Na2PdSe2 (#36) / HSE06+D3 / cell volume (Z = 4) 415.4 Å³ / volume per atom 20.77 Å³
Sc2RuCu2 (#139) / r²SCAN+SOC / cell volume (10 atoms) 155.2 Å³
CsIn4Bi3 (#123) / r²SCAN+rVV10 / cell volume (Z = 1) 279.3 Å³
ZrGe2SiO8 (C2/m) / LDA / cell volume 228.0 Å³ / number of atoms in the cell 24
MnMo3Co4 (#139) / MACE-MPA-0 (machine-learned potential) / cell volume 198.2 Å³ / number of formula units Z 2
bismuth(III) oxide (#56) / HSE06 / cell volume 384.0 Å³ / number of formula units Z 4
PbGe2F6 (#12) / r²SCAN+rVV10 / cell volume 295.4 Å³ / number of formula units Z 2
Sr5Mn2Sn2Te3 (I4/mmm) / r2SCAN / cell volume 796.3 Å³ / number of formula units Z 2 / volume per atom 33.18 Å³